Computed values

Y3GaC3 (Pmma)
functional: r²SCAN
ε″ (interband, 0.5 eV): 22
ε″ (interband, 0.75 eV): 21
ε″ (interband, 1 eV): 16
ε″ (interband, 1.25 eV): 14
ε″ (interband, 1.5 eV): 12
ε″ (interband, 2 eV): 9.9

tetragonal Ru2Sc3Y (P4/mmm, #123)
functional: r²SCAN
ε″ (interband, 0.5 eV): 71
ε″ (interband, 0.75 eV): 40
ε″ (interband, 1 eV): 27
ε″ (interband, 1.25 eV): 26
ε″ (interband, 1.5 eV): 21
ε″ (interband, 2 eV): 13

orthorhombic ZrLa (Pbcm, #57)
functional: r²SCAN
ε″ (interband, 0.5 eV): 86
ε″ (interband, 0.75 eV): 70
ε″ (interband, 1 eV): 60
ε″ (interband, 1.25 eV): 43
ε″ (interband, 1.5 eV): 37
ε″ (interband, 2 eV): 26

trigonal Ga2Ag7 (P-31m, #162)
functional: r²SCAN
ε″ (interband, 3 eV): 5.7
ε″ (interband, 5 eV): 3.1